* Nb4Mn4Ni4GaSi3 (#215): MACE-MPA-0 (machine-learned potential) unit cell volume 208.1 Å³, number of formula units Z 1
* InGaAl10N10As2 (#1): PBEsol unit cell volume 300.8 Å³, number of formula units Z 1
* Hf9C6As4 (#164): r2SCAN unit cell volume 285.9 Å³, number of atoms in the cell 19
* MoCo2Al (#225): EAM (force field) unit cell volume (Z = 4) 218.7 Å³
* Pt3NiSi4 (#36): PBEsol unit cell volume (32 atoms) 453.6 Å³, volume per atom 14.18 Å³
* TaRh2Al3 (#99): MACE-MPA-0 (machine-learned potential) volume of the unit cell 87.79 Å³, number of atoms in the cell 6, volume per atom 14.63 Å³
* RbAuClF2 (#12): PET-MAD-S 1.6 (machine-learned potential) (remark: doubtful: it relaxed to a cell whose proportions differ from the given one's by over 8%) unit cell volume (20 atoms) 478.7 Å³
* Cs2PbZnF6 (#225): r2SCAN cell volume 727.2 Å³, number of formula units Z 4
* kesterite Cu2BeSnS4: HSE06 conventional cell volume 297.1 Å³, number of formula units Z 2, volume per atom 18.57 Å³
* zinc-blende AlP (F-43m): PBE volume of the unit cell 167.2 Å³, number of formula units Z 4
* TiTa3 (#123): r2SCAN volume of the unit cell 71.24 Å³, number of atoms in the cell 4
* TiSTe (#187): r2SCAN+D3(BJ) unit-cell volume (6 atoms) 137.3 Å³